Calculated properties

Calculations on HfZrFe4 [P-3m1] with MACE-MPA-0 (machine-learned potential) yield a unit cell volume of 173.7 Å³ and a number of formula units Z of 2.
With DFT-r2SCAN, we obtain for CaPuV$_2$O$_8$ [I$\bar{4}$m2] a conventional cell volume (Z = 2) of 326.2 Å³.
Calculations on rock-salt LuS with PET-MAD-S 1.6 (machine-learned potential) yield a volume of the unit cell (8 atoms) of 155.1 Å³.
With PET-OMAD-S (machine-learned potential), we obtain for RuBiSe [P2$_1$/c] a unit cell volume (12 atoms) of 248.5 Å³.
Calculations on Cr$_2$N [P4$_2$/mnm] with DFT-HSE06 yield a conventional cell volume (6 atoms) of 56.28 Å³.
With rev-vdW-DF2, we obtain for WInOI$_4$ [C2/m] a unit-cell volume of 426.7 Å³ and a number of atoms in the cell of 14.
Calculations on L12 ZrPt$_3$ with optB88-vdW yield a cell volume V (4 atoms) of 66.51 Å³.
With DFT-PBEsol, we obtain for La$_2$TiRuO$_6$ [P4/mmm] a unit cell volume (Z = 1) of 120.2 Å³.
With DFT-PBEsol, we obtain for Sc$_5$SeS$_5$ [C2/m] a unit-cell volume of 415.5 Å³ and a number of formula units Z of 2.
Calculations on BaLuRu$_4$Ge$_4$ [P4/mmm] with DFT-r2SCAN yield a unit cell volume of 193.0 Å³ and a number of formula units Z of 1.
Calculations on GeSiO$_4$ [Pc] with PET-OMAD-S (machine-learned potential) yield a cell volume of 183.1 Å³, a number of formula units Z of 2 and a volume per atom of 15.26 Å³.
Calculations on MnPdCo$_5$Ni [Amm2] with DFT-r2SCAN yield a cell volume V of 188.4 Å³, a number of atoms in the cell of 16 and a volume per atom of 11.78 Å³.
With PET-OMat-S+D3(BJ) (machine-learned potential), we obtain for SrSbVO$_5$ [P$\bar{1}$] a unit cell volume (Z = 2) of 247.0 Å³.
With DFT-r2SCAN, we obtain for LaY$_2$Ag$_3$ [P4/mmm] a conventional cell volume (6 atoms) of 150.1 Å³.
With GFN1-xTB (tight binding), we obtain for rock-salt InP a volume of the conventional unit cell (Z = 4) of 160.7 Å³.
Calculations on Sr$_2$Pd$_4$Sn$_3$ [Cmce] with DFT-r2SCAN yield a unit-cell volume (36 atoms) of 789.8 Å³ and a volume per atom of 21.94 Å³.
Calculations on Rb4Li4Te3Se [I4mm] with DFT-HSE06 yield a volume of the unit cell (24 atoms) of 746.0 Å³.
Calculations on Mn$_3$FeCo$_4$ [P4/mmm] with rVV10 yield a unit cell volume of 94.01 Å³, a number of atoms in the cell of 8 and a volume per atom of 11.75 Å³.
Calculations on Hf$_4$MoIr$_3$ [I4/mmm] with vdW-DF-cx yield a volume of the unit cell (16 atoms) of 274.5 Å³.
With DFT-HSE06, we obtain for ScAl$_3$O$_6$ [R3] a unit cell volume (hexagonal axes, Z = 3) of 275.4 Å³.
Calculations on TiNb2CN2 [Cm] with DFT-PBEsol yield a volume of the conventional unit cell of 126.2 Å³ and a number of formula units Z of 2.
Calculations on TlSrPuBr$_6$ [P$\bar{3}$1c] with r²SCAN+U yield a volume of the conventional unit cell of 717.5 Å³ and a number of atoms in the cell of 18.
With PET-OMat-S (machine-learned potential), we obtain for Ta$_3$O$_7$F [Cmmm] a cell volume of 272.3 Å³ and a number of formula units Z of 2.
Calculations on Nb$_6$RhSn [F4$_1$32] with DFT-PBE yield a unit cell volume (64 atoms) of 1151 Å³ and a volume per atom of 17.98 Å³.
With DFT-PBEsol, we obtain for cubic TiS$_2$ a cell volume V (Z = 16) of 888.1 Å³.
Calculations on Li3Hf9N11 [P63mc] with DFT-r2SCAN yield a unit cell volume of 515.7 Å³, a number of atoms in the cell of 46 and a volume per atom of 11.21 Å³.
Calculations on Cd$_2$MgZn$_3$S$_2$Se$_4$ [P1] with r²SCAN+D4 yield a cell volume V of 285.9 Å³ and a number of formula units Z of 1.
Calculations on YTa(AsO$_4$)$_2$(SeO$_4$) [Cc] with DFT-r2SCAN yield a cell volume (68 atoms) of 1147 Å³ and a volume per atom of 16.87 Å³.
With DFT-PBEsol, we obtain for NaAuSe [P63/mmc] a unit cell volume (Z = 2) of 135.6 Å³ and a volume per atom of 22.60 Å³.
Calculations on Pd2AuCuSn4 [P-3m1] with SG4 yield a cell volume V (Z = 1) of 158.9 Å³.
With DFT-PBEsol, we obtain for Pd$_5$AuIn$_2$ [I4/mmm] a unit-cell volume of 255.4 Å³ and a number of formula units Z of 2.
With r²SCAN+rVV10, we obtain for Pb$_3$CdZn$_2$O$_6$(OH)$_6$ [P2$_1$/c] a volume of the conventional unit cell of 478.1 Å³ and a number of formula units Z of 2.